When VN (space group P63/mmc) is calculated with DFT (LDA), the unit cell volume is 32.96 Å³, the number of atoms in the cell is 4 and the volume per atom is 8.240 Å³.
When GaTa2Si (space group R3m) is calculated with DFT-HSE06, the cell volume V (hexagonal axes) is 207.8 Å³, the number of atoms in the cell is 12 and the volume per atom is 17.32 Å³.
We ran MS0 on RuTa2 (space group P-3m1) and found that its unit cell volume (Z = 2) is 96.20 Å³.
We ran DFT-r2SCAN on MoVGe3As (space group Cm) and found that its unit cell volume (Z = 4) is 357.0 Å³.
We ran DFT-r2SCAN on CoGdC (space group P42/mmc) and found that its unit-cell volume (6 atoms) is 93.96 Å³.
We ran DFT-r2SCAN on Zr3FeCu2S8 (space group R-3m) and found that its volume of the conventional unit cell (hexagonal axes) is 829.5 Å³, its number of atoms in the cell is 42 and its volume per atom is 19.75 Å³.
We ran DFT-r2SCAN on V2ZnO6 (space group I4/mmm) and found that its unit-cell volume is 973.4 Å³ and its number of atoms in the cell is 36.
When AlBe3LiS5 (space group P21) is calculated with DFT-r2SCAN, the unit-cell volume (Z = 2) is 327.2 Å³ and the volume per atom is 16.36 Å³.
We ran SevenNet-l3i5 (machine-learned potential) on Sb2O3 (space group P-3m1) and found that its cell volume V is 70.45 Å³, its number of atoms in the cell is 5 and its volume per atom is 14.09 Å³.
When HfZr2N3 (space group I4/mmm) is calculated with PET-OMat-S (machine-learned potential), the volume of the conventional unit cell is 143.8 Å³ and the number of formula units Z is 2.
When MgZn5S4Te2 (space group R3) is calculated with DFT-HSE06, the unit-cell volume (hexagonal axes) is 837.7 Å³ and the number of formula units Z is 3.
We ran DFT-r2SCAN on Ti3InN3 (space group Pmmm) and found that its unit cell volume is 918.6 Å³ and its number of formula units Z is 11.